Computed values

OFR2 run on Cu3Au in Pmm2 finished: unit cell volume = 51.88 Å³, number of atoms in the cell = 4
r2SCANh run on Au in Fm-3m finished: unit cell volume = 69.88 Å³, number of atoms in the cell = 4